r²SCANh run on manganese selenite (space group Pnma) finished: conventional cell volume = 244.4 Å³, number of atoms in the cell = 20, volume per atom = 12.22 Å³
HSE run on BaLuCuSeS2 (space group Cmcm) finished: volume of the unit cell (Z = 4) = 574.3 Å³, volume per atom = 23.93 Å³